compound, space group, method, remark, result
lithium orthomolybdate, "I-42m, no. 121", DFT (r2SCAN), -, magnetic moment per formula unit 0.00 μB
dipotassium acetylide, "I41/acd, no. 142", r²SCAN+rVV10, -, net magnetic moment 0.00 μB per formula unit
Ga2SiO5, "P-1, no. 2", DFT (r2SCAN), -, net magnetisation 0.00 μB per formula unit
Mn3Co3Ga2, "Pmmm, no. 47", DFT (r2SCAN), the magnetic order is undecided, net magnetic moment 15.4 μB/formula unit
CoFe, "Pm-3m, no. 221", DFT (PBEsol), -, net moment 4.42 μB/formula unit
SrCaRu2O6, "Imm2, no. 44", WC, another spin order may be lower, magnetic moment 3.60 μB/formula unit
NaMnIO6, P312, DFT (r2SCAN), -, total spin moment 0.00 μB per formula unit
NaAu2Tl, "P63/mmc, no. 194", DFT (r2SCAN), -, total spin moment per formula unit 0.00 μB
CsIn2C4, "Pmma, no. 51", r²SCAN+rVV10, -, net moment per formula unit 0.00 μB
Y2CoRu3, R-3m, DFT (r2SCAN), -, magnetic moment 0.82 μB/formula unit
Mg19SiO2N10, "P63/mmc, no. 194", DFT (r2SCAN), -, total spin moment 0.00 μB per formula unit
Co2(PO4)Cl, "I41/amd, no. 141", r²SCAN+U+rVV10, -, total spin moment per formula unit 0.00 μB
KPt4Ga2, "I4/mcm, no. 140", DFT (r2SCAN), -, magnetic moment 0.00 μB/formula unit
Ba2CoZnN2, "Pmmm, no. 47", PBEsol+SOC, -, total spin moment per formula unit 0.00 μB
manganese distannide, "P4/mmm, no. 123", WC, not the ground state, total spin moment per formula unit 3.45 μB
Sr9FeO10, "Pmmm, no. 47", r²SCAN+U, -, total magnetic moment 0.00 μB per formula unit
LiBaPo3, "Cmcm, no. 63", r²SCAN+rVV10, -, magnetic moment 0.00 μB per formula unit
NiGaSnSiO6, R3, DFT-LDA, another spin order may be lower, magnetic moment per formula unit 1.78 μB
WAgCoCu, "F-43m, no. 216", WC, doubtful; another spin order may be lower, total magnetic moment per formula unit 0.83 μB
KAgRu2O8, "C2/m, no. 12", DFT (r2SCAN), -, total magnetic moment 2.00 μB/formula unit
Ir2Pt3P10, P21/c, HSEsol, -, total magnetic moment 0.00 μB per formula unit
Sr2Pt10H, Cmmm, r²SCAN+rVV10, -, total spin moment per formula unit 0.00 μB
La3SbO3, "C2/m, no. 12", DFT (r2SCAN), -, total spin moment per formula unit 0.00 μB
dialuminum tritelluride, "P42/mnm, no. 136", DFT (r2SCAN), -, magnetic moment per formula unit 0.00 μB
Na4ZnPBr3, "P63/mmc, no. 194", DFT (r2SCAN), -, magnetic moment per formula unit 0.00 μB
TbIrSi, Pnma, DFT (PBEsol), 4f moments left out, total magnetic moment per formula unit 0.00 μ_B
CuMn2InTe4, "I-42m, no. 121", PBEsol+U, -, net magnetisation 0.00 μB per formula unit
AgScO2, "P2/c, no. 13", DFT (r2SCAN), -, total magnetic moment 0.00 μB per formula unit
BaMg3Cd2, "P6/mmm, no. 191", DFT (PBEsol), -, net magnetisation 0.00 μB per formula unit
UHf3C4, "P4/nmm, no. 129", DFT (PBEsol), -, total spin moment 0.00 μB per formula unit
Sb2N5F11, "C2/c, no. 15", r²SCAN+rVV10, -, total magnetic moment per formula unit 0.00 μB
VNiC, "P-1, no. 2", DFT (r2SCAN), the magnetic order is undecided, total magnetic moment 0.64 μB per formula unit